Calculated properties

scandium chromite (ScCrO3) (space group R3c) / MACE-MPA-0 (machine-learned potential) / cell volume (hexagonal axes) 330.7 Å³ / number of formula units Z 6
Ru2AuGa (space group P4/mmm) / DFT-PBEsol / cell volume 57.72 Å³ / number of atoms in the cell 4 / volume per atom 14.43 Å³
Pt2Al3Si (space group R3m) / DFT-r2SCAN / cell volume (hexagonal axes) 300.6 Å³ / number of formula units Z 3
Mn2NiIn3 (space group P4/mmm) / DFT-PBEsol / cell volume 96.20 Å³ / number of formula units Z 1 / volume per atom 16.03 Å³
dibismuth tritelluride (Bi2Te3) (space group R-3m) / HSE06+D3 / cell volume (hexagonal axes, 15 atoms) 486.0 Å³
Ba2CuAsO (space group P2_1/m) / DFT-PBEsol / cell volume 237.4 Å³ / number of formula units Z 2 / volume per atom 23.74 Å³
CrB-type ScSi (space group Cmcm) / DFT-HSE06 / cell volume 143.7 Å³ / number of atoms in the cell 8
Mg3LaY2Ag3 (space group Amm2) / DFT-r2SCAN / cell volume (18 atoms) 438.3 Å³
Cd2Hg3Se2Te3 (space group Cm) / SevenNet-l3i5 (machine-learned potential) / cell volume 683.9 Å³ / number of atoms in the cell 20
Dy2CuAu (space group Fm-3m) / DFT-r2SCAN / cell volume 353.8 Å³ / number of formula units Z 4
Sc3Al5O12 (space group Ia-3d) / DFT-r2SCAN / cell volume 1589 Å³ / number of atoms in the cell 160 / volume per atom 9.930 Å³
CdPt5P (space group P4/mmm) / HSE12 / cell volume (7 atoms) 108.8 Å³